MgBr₂ [P6₃mc] by HSE06+D3(BJ) => unit cell volume (Z = 2) 152.1 Å³
YScCTe [P6₃mc] by PBEsol => unit cell volume 156.7 Å³, number of formula units Z 2, volume per atom 19.58 Å³
TiNb₂Al₉ [P3̄m1] by r2SCAN => unit cell volume (Z = 1) 187.0 Å³
ZrTiC [R3m] by PET-MAD-S 1.6 (machine-learned potential) => unit cell volume (hexagonal axes) 138.7 Å³, number of atoms in the cell 9
Cu3Se2 [R32] by r2SCAN => unit cell volume (hexagonal axes, 15 atoms) 252.1 Å³, volume per atom 16.81 Å³
RbAuC₂ [P4₂/mmc] by WC => unit cell volume (8 atoms) 211.0 Å³
Mg₂ScCu₃ [P4/mmm] by HSE06 => unit cell volume 98.69 Å³, number of atoms in the cell 6
LuRu₂Sn [Fm3̄m] by PBEsol => unit cell volume (16 atoms) 269.8 Å³
Sc3CoCd [P63/mmc] by MACE-MPA-0 (machine-learned potential) => unit cell volume 211.0 Å³, number of formula units Z 2
Ta₂Mo₂C₃ [C2/m] by r2SCAN+D3(BJ) => unit cell volume (14 atoms) 164.8 Å³
Co₄Pt₅Cu [Cm] by r2SCAN => unit cell volume (Z = 2) 268.6 Å³
TiTeSe [Cm] by r2SCAN+D3(BJ) => unit cell volume 445.1 Å³, number of formula units Z 6, volume per atom 24.73 Å³
Ce₃Ga₃Ge₂O₁₀S₃ [P6̄2c] by AM05 => unit cell volume 648.5 Å³, number of formula units Z 2
Zn₂C [Pnnm] by AM05 => unit cell volume (Z = 2) 72.81 Å³, volume per atom 12.14 Å³
Y₂Sc₂GaN₅ [C2/m] by PBE => unit cell volume 254.6 Å³, number of formula units Z 2
Ba2MgSbO6 [Fm-3m] by r2SCAN+D3(BJ) => unit cell volume (40 atoms) 543.7 Å³
Cs₄HFBr₂ [Cmmm] by CHGNet 0.3.0+D3(BJ) (machine-learned potential) => unit cell volume 581.6 Å³, number of atoms in the cell 16
hcp Li [P63/mmc] by r2SCAN => unit cell volume (2 atoms) 42.01 Å³
ScFeO3 [Amm2] by HSEsol (remark: not the ground state) => unit cell volume 125.5 Å³, number of formula units Z 2
WMoCuAl₅ [P4/mmm] by PBEsol => unit cell volume (8 atoms) 115.3 Å³
SrAg₂GeSi [I4mm] by r2SCAN => unit cell volume 208.2 Å³, number of atoms in the cell 10, volume per atom 20.82 Å³
NbGe [P2₁3] by LAK => unit cell volume 139.7 Å³, number of atoms in the cell 8, volume per atom 17.46 Å³
Cr₂Se₃O₉ [P6₃/m] by PBE+U => unit cell volume (Z = 2) 424.5 Å³
LuZnSn [Ima2] by PBEsol => unit cell volume 255.4 Å³, number of atoms in the cell 12
TaMo₇ [P4/mmm] by EAM (force field) => unit cell volume 126.8 Å³, number of formula units Z 1
BaLuYSn₂Se [Amm2] by r2SCAN+rVV10 => unit cell volume 347.5 Å³, number of atoms in the cell 12
Hg₃S₂Se [Cc] by r2SCAN => unit cell volume (24 atoms) 655.1 Å³
SrCd(SO₄)₂ [P3̄] by r2SCAN => unit cell volume 164.5 Å³, number of formula units Z 1
Y₂Si₂O₇ [P2₁/m] by r2SCAN => unit cell volume (Z = 2) 282.7 Å³, volume per atom 12.85 Å³
Na2NiIrH6 [Fm-3m] by r2SCAN => unit cell volume (40 atoms) 338.0 Å³, volume per atom 8.450 Å³
Al₄PAs₂Sb [Pmm2] by PBEsol => unit cell volume 189.6 Å³, number of formula units Z 1
BaSr₃Au₄Pb₄ [C2/m] by PBEsol => unit cell volume 669.3 Å³, number of atoms in the cell 24, volume per atom 27.89 Å³